compound & space group & method & result \\
\hline
K2NiF4-type Ca2GeO4 & I4/mmm & SCAN & unit cell volume (Z = 2) 164.0 Å³ \\
orthorhombic Si4TaTi2V & Pmm2, #25 & PET-MAD-S 1.6 (machine-learned potential) & unit cell volume 116.1 Å³; number of atoms in the cell 8 \\
Y3AlSb4 & R3m & MS-PBEl & unit cell volume (hexagonal axes, 24 atoms) 939.6 Å³ \\
rhombohedral Co7Pt6 & R-3m, #166 & r2SCAN & unit cell volume (hexagonal axes, Z = 3) 509.3 Å³; volume per atom 13.06 Å³ \\
tetragonal AsNb & I4_1md, #109 & r2SCAN & unit cell volume (Z = 4) 140.7 Å³; volume per atom 17.58 Å³ \\
tetragonal InNb2Rh2Sb & I-42d, #122 & r2SCAN & unit cell volume (24 atoms) 468.5 Å³; volume per atom 19.52 Å³ \\
Li2BeSiSe4 & I-4 & PBEsol & unit cell volume 330.7 Å³; number of atoms in the cell 16 \\
PtGeSe & R3 & r²SCAN+rVV10 & unit cell volume (hexagonal axes, Z = 12) 661.0 Å³ \\
tetragonal CsMg2NaP2 & P4mm, #99 & LDA & unit cell volume (6 atoms) 152.6 Å³ \\
tetragonal AgClRaS & P4/nmm, #129 & PET-MAD-S 1.6 (machine-learned potential) & unit cell volume (8 atoms) 218.3 Å³ \\
rhombohedral H2PtRb2 & R-3m, #166 & r²SCAN+rVV10 & unit cell volume (hexagonal axes) 412.7 Å³; number of formula units Z 3 \\
monoclinic AsGa4In3Sb6 & Cm, #8 & r2SCAN & unit cell volume (Z = 2) 853.5 Å³ \\
orthorhombic CdPbSe2SnTe & Imm2, #44 & LDA & unit cell volume (Z = 2) 318.4 Å³; volume per atom 26.53 Å³ \\
HfZr4Ti3Si8 & Pm & PBE & unit cell volume 266.4 Å³; number of atoms in the cell 16 \\
Sr(OH)Br & P213 & r²SCAN+rVV10 & unit cell volume (Z = 4) 303.8 Å³; volume per atom 18.99 Å³ \\
α-ThSi2-type Ge2La & I4_1/amd, #141 & r2SCAN & unit cell volume (12 atoms) 289.6 Å³ \\